First-principles data

Calculations on interstitial Zn in Ti5P3 in Pnma with DFT (r2SCAN) yield a binding energy (BE) of one additional Zn atom of -3.27 eV, a voltage for inserting one zinc atom of -1.64 V, a change in cell volume induced by one extra zinc atom of 18.1 Å³ and a net spin moment change of the simulation cell after inserting one zinc atom of 0.00 Bohr magnetons.